[DFT-r2SCAN] Pa4ErO10 (I4/m): volume of the conventional unit cell = 398.4 Å³, number of atoms in the cell = 30, volume per atom = 13.28 Å³